Computed values

## nickel silver copper oxide (NiAg<sub>2</sub>CuO<sub>4</sub>) [#10]
DFT-PBEsol results
remark: doubtful
volume of the conventional unit cell: 90.95 Å³
number of formula units Z: 1
volume per atom: 11.37 Å³

## CdZn<sub>5</sub>SSe<sub>5</sub> [#6]
DFT-PBEsol results
cell volume (Z = 1): 272.1 Å³
volume per atom: 22.67 Å³

## calcium lanthanum silver telluride (CaLaAgTe<sub>3</sub>) [#11]
SevenNet-l3i5+D3(BJ) (machine-learned potential) results
volume of the unit cell: 358.4 Å³
number of formula units Z: 2
volume per atom: 29.87 Å³

## magnesium manganese fluoride (MgMnF<sub>4</sub>) [#109]
r2SCAN+U+rVV10 results
unit-cell volume: 285.1 Å³
number of atoms in the cell: 24

## epsilon1-Cu<sub>3</sub>Ge [#59]
DFT-PBEsol results
unit-cell volume (8 atoms): 98.20 Å³

## BaZrTe3 [P63/mmc]
PET-OMat-S (machine-learned potential) results
volume of the conventional unit cell (10 atoms): 351.0 Å³

## Ba<sub>26</sub>YO<sub>26</sub>N [#164]
r2SCAN0 results
cell volume V (54 atoms): 1123 Å³
volume per atom: 20.80 Å³

## lead molybdenum oxide (Pb<sub>3</sub>MoO<sub>6</sub>) [#12]
hybrid DFT (HSE06) results
unit cell volume: 310.8 Å³
number of formula units Z: 2
volume per atom: 15.54 Å³